Calculated properties

KYCdN2 (P-4m2) was studied in PBEsol, where its cell volume V equals 109.6 Å³, its number of atoms in the cell equals 5 and its volume per atom equals 21.93 Å³.
Sr2BiH2 (I4/mmm) was studied in MACE-MPA-0 (machine-learned potential), where its cell volume V equals 238.8 Å³ and its number of atoms in the cell equals 10.
ZrHfSr₂O₆ (P4/mmm) was studied in PET-OMat-S+D3(BJ) (machine-learned potential), where its volume of the conventional unit cell equals 141.2 Å³, its number of atoms in the cell equals 10 and its volume per atom equals 14.12 Å³.
Within PET-OMAD-S+D3(BJ) (machine-learned potential), C₆H₁₀INPbS₂ (P-1) is found to have a unit cell volume (42 atoms) of 475.8 Å³ and a volume per atom of 11.33 Å³.
CdBeSSe (R3m) was studied in PET-OMat-S+D3(BJ) (machine-learned potential), where its unit cell volume (hexagonal axes) equals 248.0 Å³ and its number of atoms in the cell equals 12.
Within MACE-MPA-0 (machine-learned potential), Zn₄S₂SeTe (I-42m) is found to have a conventional cell volume of 373.7 Å³, a number of formula units Z of 2 and a volume per atom of 23.36 Å³.
Within PBE, InBPAs (P3m1) is found to have a cell volume V (Z = 1) of 77.26 Å³.
W₃TaN₄ (Amm2) was studied in PBE, where its cell volume V (16 atoms) equals 168.2 Å³.
fcc nickel was studied in SevenNet-l3i5 (machine-learned potential), where its unit cell volume (4 atoms) equals 43.33 Å³ and its volume per atom equals 10.83 Å³.
BiLa₂S (R-3m) was studied in r²SCAN+rVV10, where its unit cell volume (hexagonal axes, Z = 3) equals 366.1 Å³.
Within TPSS, Ti₄N (Cmmm) is found to have a cell volume V of 144.4 Å³ and a number of atoms in the cell of 10.
Ba2BiTaO6 (C2/m) was studied in PBEsol, where its unit cell volume (20 atoms) equals 313.3 Å³.